Calculated properties

We ran rev-vdW-DF2 on Ge2H7Cl3 (space group P1, No. 1) and found that its total magnetic moment per formula unit is 0.00 μB. When Mn16O31S (space group Fmm2) is calculated with r2SCAN+U (remark: the magnetic order is undecided), the total magnetic moment per formula unit is 5.96 μB. We ran DFT-r2SCAN on PdSbSe (space group P213) and found that its total magnetic moment per formula unit is 0.00 μB. When Fe4SbAs (space group Imma, No. 74) is calculated with r2SCAN+SOC (remark: another spin order may be lower), the total magnetic moment per formula unit is 10.87 μB. We ran r2SCAN+rVV10 on NbNF2 (space group Pbca, No. 61) and found that its total magnetic moment per formula unit is 0.00 μB. We ran DFT-r2SCAN on VCr2O6 (space group P4_2/mnm, No. 136) and found that its total magnetic moment per formula unit is 5.00 μB. When Al3Pr2Si (space group Pmm2, No. 25) is calculated with DFT-r2SCAN (remark: 4f moments left out), the total magnetic moment per formula unit is 0.00 μB. We ran DFT-r2SCAN on BeTe (space group P-3m1, No. 164) and found that its total magnetic moment per formula unit is 0.00 μB.